First-principles data

When BaPaZnP3 [P21/m] is calculated with r²SCAN+rVV10, the per-atom electron population of the occupied Ba(5p) states is 6.0, the occupied Ba 5p band center relative to the valence band maximum is -12.74 eV, the per-atom electron population of the occupied Pa(6d) states is 3.0, the per-atom electron population of the occupied Pa(5f) states is 1.6, the occupied Pa 5f band center relative to the valence band maximum is -0.76 eV and the per-atom electron population of the occupied Zn(3d) states is 10.
We ran r2SCAN on La2RuGe [P21/m] and found that its per-atom electron population of the occupied Ge(4s) states is 1.4, its occupied Ge 4s band center relative to the Fermi level is -8.49 eV, its per-atom electron population of the occupied Ge(4p) states is 2.8 and its occupied Ge 4p band center relative to the Fermi level is -2.45 eV.
We ran r²SCAN+rVV10 on C$_2$H$_{10}$ClFeN$_6$O$_3$S$_2$ [P$\bar{1}$] and found that its per-atom electron population of the occupied Cl(3p) states is 5.6 and its occupied Cl 3p band center relative to the valence band maximum is -2.11 eV.
We ran r2SCAN on Nb2PtAu [I4/mmm] and found that its per-atom electron population of the occupied Nb(4d) states is 4.3, its occupied Nb 4d band center relative to the Fermi level is -2.48 eV, its per-atom electron population of the occupied Pt(5d) states is 8.9, its occupied Pt 5d band center relative to the Fermi level is -3.97 eV, its per-atom electron population of the occupied Au(5d) states is 9.4 and its occupied Au 5d band center relative to the Fermi level is -5.72 eV.
We ran r2SCAN on ordered BaHf$_{0.5}$Zr$_{0.5}$N$_2$ [P4mm] and found that its per-atom electron population of the occupied N(2p) states is 4.3 and its occupied N 2p band center relative to the valence band maximum is -1.79 eV.
When Rb3SbO3Se [R3c] is calculated with r²SCAN+rVV10, the per-atom electron population of the occupied Rb(4p) states is 6.0, the occupied Rb 4p band center relative to the valence band maximum is -9.51 eV, the per-atom electron population of the occupied Sb(5s) states is 0.8, the occupied Sb 5s band center relative to the valence band maximum is -6.66 eV, the per-atom electron population of the occupied Sb(5p) states is 1.6 and the occupied Sb 5p band center relative to the valence band maximum is -3.30 eV.
When Sr$_2$PdZn$_2$P$_3$ [P6$_3$/mmc] is calculated with r2SCAN, the per-atom electron population of the occupied Pd(4d) states is 9.4, the occupied Pd 4d band center relative to the Fermi level is -3.08 eV, the per-atom electron population of the occupied Zn(3d) states is 10, the occupied Zn 3d band center relative to the Fermi level is -7.06 eV, the per-atom electron population of the occupied P(3p) states is 4.6 and the occupied P 3p band center relative to the Fermi level is -2.54 eV.
We ran r2SCAN on RbCoMnSe3 [P21/m] and found that its per-atom electron population of the occupied Rb(4p) states is 6.0, its occupied Rb 4p band center relative to the Fermi level is -11.68 eV, its per-atom electron population of the occupied Co(3d) states is 7.5, its occupied Co 3d band center relative to the Fermi level is -2.59 eV, its per-atom electron population of the occupied Mn(3d) states is 5.3 and its occupied Mn 3d band center relative to the Fermi level is -3.43 eV.
When ScMgMo [P4/nmm] is calculated with r2SCAN, the per-atom electron population of the occupied Sc(3d) states is 1.9, the occupied Sc 3d band center relative to the Fermi level is -1.34 eV, the per-atom electron population of the occupied Mo(4d) states is 5.4 and the occupied Mo 4d band center relative to the Fermi level is -2.05 eV.
We ran r2SCAN on BaCeO3 [Pnma] and found that its per-atom electron population of the occupied Ba(5p) states is 5.9, its occupied Ba 5p band center relative to the valence band maximum is -10.72 eV, its per-atom electron population of the occupied Ce(5d) states is 1.5, its occupied Ce 5d band center relative to the valence band maximum is -2.18 eV, its per-atom electron population of the occupied Ce(4f) states is 0.9 and its occupied Ce 4f band center relative to the valence band maximum is -0.91 eV.
When SrBiAuSe$_3$ [P2$_1$/m] is calculated with r²SCAN+rVV10, the per-atom electron population of the occupied Bi(6s) states is 1.9, the occupied Bi 6s band center relative to the Fermi level is -10.92 eV, the per-atom electron population of the occupied Bi(6p) states is 2.4, the per-atom electron population of the occupied Au(5d) states is 9.6, the occupied Au 5d band center relative to the Fermi level is -4.50 eV and the per-atom electron population of the occupied Se(4p) states is 4.8.
We ran r2SCAN on Cs$_2$Li$_2$B$_2$P$_4$O$_{15}$ [P$\bar{1}$] and found that its per-atom electron population of the occupied Cs(5p) states is 6.0, its occupied Cs 5p band center relative to the valence band maximum is -5.88 eV, its per-atom electron population of the occupied B(2p) states is 1.1, its occupied B 2p band center relative to the valence band maximum is -6.97 eV, its per-atom electron population of the occupied P(3p) states is 1.1 and its occupied P 3p band center relative to the valence band maximum is -5.43 eV.
We ran r2SCAN on perovskite CaNbO$_3$ and found that its per-atom electron population of the occupied Nb(4d) states is 3.0, its occupied Nb 4d band center relative to the Fermi level is -5.55 eV, its per-atom electron population of the occupied O(2p) states is 5.0 and its occupied O 2p band center relative to the Fermi level is -6.20 eV.
We ran r²SCAN+rVV10 on C$_{13}$H$_9$ClOS [P2$_1$] and found that its per-atom electron population of the occupied C(2p) states is 2.8, its occupied C 2p band center relative to the valence band maximum is -4.79 eV, its per-atom electron population of the occupied H(1s) states is 0.7, its occupied H 1s band center relative to the valence band maximum is -6.06 eV, its per-atom electron population of the occupied O(2p) states is 4.6 and its occupied O 2p band center relative to the valence band maximum is -3.05 eV.
We ran r2SCAN on ZrNb5C4 [C2/m] and found that its per-atom electron population of the occupied Zr(4d) states is 2.9, its per-atom electron population of the occupied Nb(4d) states is 4.0, its occupied Nb 4d band center relative to the Fermi level is -2.82 eV, its per-atom electron population of the occupied C(2p) states is 3.2 and its occupied C 2p band center relative to the Fermi level is -4.03 eV.
When BaMg$_9$Ga$_3$ [C2/m] is calculated with r2SCAN, the per-atom electron population of the occupied Ba(5p) states is 6.0, the occupied Ba 5p band center relative to the Fermi level is -13.68 eV, the per-atom electron population of the occupied Ga(4s) states is 1.6, the occupied Ga 4s band center relative to the Fermi level is -6.13 eV, the per-atom electron population of the occupied Ga(4p) states is 3.4 and the occupied Ga 4p band center relative to the Fermi level is -2.56 eV.
When CsAs$_2$Te [P2$_1$/m] is calculated with r²SCAN+rVV10, the per-atom electron population of the occupied Cs(5p) states is 6.0, the occupied Cs 5p band center relative to the valence band maximum is -8.37 eV, the per-atom electron population of the occupied As(4s) states is 1.7, the occupied As 4s band center relative to the valence band maximum is -10.49 eV, the per-atom electron population of the occupied As(4p) states is 3.3 and the occupied As 4p band center relative to the valence band maximum is -3.23 eV.